DFT results

Q: What does r2SCAN+rVV10 give for Mn4C (Pm-3m, #221)?
A: The total magnetic moment is 12.22 μB per formula unit.

Q: What does r2SCAN give for Mg3Nb6O11 (P-3m1, #164)?
A: The magnetic moment is 0.00 μB/formula unit.

Task: estimate the r2SCAN result for Sr2Fe(CN)2 (Ibam, #72).
Answer: magnetic moment per formula unit 0.00 μB

Task: estimate the r2SCAN+rVV10 result for Rb2U2TiS6 (C2/m, #12).
Answer: net moment per formula unit 6.00 μB

Task: estimate the r2SCAN+U result for orthoferrite YbFO (Pnma, #62).
Answer: total magnetic moment 1.0 μB per formula unit

Task: estimate the TM result for CeReIn5 (P4/mmm, #123) (remark: another spin order may be lower).
Answer: net magnetic moment 0.95 μB/formula unit

Q: What does r2SCAN give for Li3Ge (Fm-3m, #225)?
A: The net moment per formula unit is 0.00 μB.

Task: estimate the r2SCAN result for TlPb3SeS3 (Pm-3m, #221).
Answer: total magnetic moment 0.00 μB/formula unit

Q: What does r2SCAN+rVV10 give for Mn5WTe8 (C2, #5) (remark: the magnetic order is undecided)?
A: The total spin moment is 15.00 μB per formula unit.

Task: estimate the r2SCAN+rVV10 result for Pb2Ru(CN)6 (P-3).
Answer: magnetic moment 0.00 μB/formula unit

Task: estimate the r2SCAN+rVV10 result for Lu2Sc3Pd5Bi5 (I-4m2, #119).
Answer: magnetic moment per formula unit 0.00 μB

Q: What does HSE06 give for Y2GaP (Cmcm, #63)?
A: The net magnetic moment per f.u. is 0.00 μ_B.